Formula; Symmetry; Theory; Result
TiFeRuIr; F-43m; r2SCAN; "mean Bader charge (Ti) 1.55 e; mean Bader charge (Fe) 0.65 e; mean Bader charge (Ru) -0.72 e; mean Bader charge (Ir) -1.49 e"
BiCl6Rb3; #14; r2SCAN+rVV10; "mean Bader charge (Rb) 0.87 e; mean Bader charge (Bi) 1.77 e; mean Bader charge (Cl) -0.73 e"
Mn8O21; #2; r2SCAN+U; "mean Bader charge (Mn) 2.03 e; mean Bader charge (O) -0.77 e"
FeH2Br5; P21/m; r2SCAN+U+rVV10; "mean Bader charge (Fe) 1.40 e; mean Bader charge (H) 0.17 e; mean Bader charge (Br) -0.35 e"
La6NSi2; #14; r2SCAN; "mean Bader charge (La) 0.97 e; mean Bader charge (Si) -2.02 e; mean Bader charge (N) -1.79 e"
Pt3W; #139; r2SCAN; "mean Bader charge (W) 1.37 e; mean Bader charge (Pt) -0.46 e"
HfN6Sc3Zr2; #12; r2SCAN; "mean Bader charge (Sc) 1.79 e; mean Bader charge (Hf) 2.18 e; mean Bader charge (Zr) 2.07 e; mean Bader charge (N) -1.95 e"
Ca8AlSn2; Immm; r2SCAN; "mean Bader charge (Ca) 1.16 e; mean Bader charge (Al) -3.56 e; mean Bader charge (Sn) -2.85 e"
LaNi2GeP; I4mm; r2SCAN; "mean Bader charge (La) 1.53 e; mean Bader charge (Ni) -0.15 e; mean Bader charge (Ge) -0.37 e; mean Bader charge (P) -0.87 e"
AsGe5Y8; #82; r2SCAN; "mean Bader charge (Y) 1.60 e; mean Bader charge (Ge) -2.17 e; mean Bader charge (As) -1.97 e"
Cu3NiZr8; #123; r2SCAN; "mean Bader charge (Ni) -1.43 e; mean Bader charge (Cu) -1.24 e"
Au2Bi4LaY; #99; r2SCAN+rVV10; "mean Bader charge (La) 1.47 e; mean Bader charge (Y) 1.69 e; mean Bader charge (Au) -0.77 e; mean Bader charge (Bi) -0.40 e"
BiPd3; #51; r2SCAN; "mean Bader charge (Pd) -0.21 e; mean Bader charge (Bi) 0.63 e"
AcF8InNa2; #10; r2SCAN; "mean Bader charge (Na) 0.91 e; mean Bader charge (In) 2.21 e; mean Bader charge (Ac) 2.47 e; mean Bader charge (F) -0.81 e"
Ba2GeIn7; #115; r2SCAN; "mean Bader charge (Ba) 1.29 e; mean Bader charge (In) -0.27 e; mean Bader charge (Ge) -0.65 e"
MnO6Pd3; #65; r2SCAN+U; "mean Bader charge (Mn) 1.62 e; mean Bader charge (Pd) 1.31 e; mean Bader charge (O) -0.92 e"